crystal	symmetry	method	result
Hf4Cr	I4/m	HSEsol	calculated band gap 0.0 eV
Nb3TeBr3Cl4	P3m1	r2SCAN with spin–orbit coupling	valence spin splitting 0.00 meV; conduction spin splitting 0.00 meV